DFT results

[r²SCAN] Au2Ca3Mg2P4 in P-3m1: ΔE_hull = 2 meV atom⁻¹, cohesion energy = 3.80 eV atom⁻¹, D(EF) = 0.012 per eV per atom, Sommerfeld constant without mass enhancement = 0.3 mJ/(mol K²), crystal density = 4.89 g/cc, formation energy E_f calculated with spin–orbit coupling (SOC) = -1.079 eV atom⁻¹
[r²SCAN+rVV10] BaBiRhSb in P4/nmm: ΔE_hull = 58 meV atom⁻¹, cohesion energy = 4.11 eV atom⁻¹, D(EF) = 0.71 per eV per atom, Sommerfeld constant without mass enhancement = 6.68 mJ/(mol K²), crystal density = 7.97 g/cc, formation energy E_f calculated with spin–orbit coupling (SOC) = -0.768 eV atom⁻¹
[r²SCAN] U2CuSb4 in P-4m2: ΔE_hull = 0.0 meV atom⁻¹, cohesion energy = 4.11 eV atom⁻¹, D(EF) = 0.56 per eV per atom, Sommerfeld constant without mass enhancement = 9.24 mJ/(mol K²), crystal density = 9.49 g/cc, formation energy E_f calculated with spin–orbit coupling (SOC) = -0.528 eV atom⁻¹
[r²SCAN] Cu2MnS3 in C2/m: ΔE_hull = 70 meV atom⁻¹, cohesion energy = 3.81 eV atom⁻¹, D(EF) = 0.41 per eV per atom, Sommerfeld constant without mass enhancement = 5.82 mJ/(mol K²), crystal density = 4.51 g/cc
[r²SCAN+rVV10] AsCeTe in I4/mmm: ΔE_hull = 28 meV atom⁻¹, cohesion energy = 4.69 eV atom⁻¹, D(EF) = 0.74 per eV per atom, Sommerfeld constant without mass enhancement = 5.25 mJ/(mol K²), crystal density = 7.17 g/cc, formation energy E_f calculated with spin–orbit coupling (SOC) = -1.386 eV atom⁻¹
[r²SCAN] Pd2PtY3 in P21/m: ΔE_hull = 0.0 meV atom⁻¹, cohesion energy = 5.45 eV atom⁻¹, D(EF) = 0.60 per eV per atom, Sommerfeld constant without mass enhancement = 8.52 mJ/(mol K²), crystal density = 8.42 g/cc, formation energy E_f calculated with spin–orbit coupling (SOC) = -1.061 eV atom⁻¹
[r²SCAN] Y3Pt in Pnma: ΔE_hull = 0.0 meV atom⁻¹, cohesion energy = 5.27 eV atom⁻¹, D(EF) = 0.97 per eV per atom, Sommerfeld constant without mass enhancement = 9.12 mJ/(mol K²), crystal density = 6.84 g/cc, formation energy E_f calculated with spin–orbit coupling (SOC) = -0.751 eV atom⁻¹
[r²SCAN] As4HfNi4TiZr in Pm: ΔE_hull = 14 meV atom⁻¹, cohesion energy = 5.06 eV atom⁻¹, D(EF) = 0.17 per eV per atom, Sommerfeld constant without mass enhancement = 4.3 mJ/(mol K²), crystal density = 8.35 g/cc, formation energy E_f calculated with spin–orbit coupling (SOC) = -0.805 eV atom⁻¹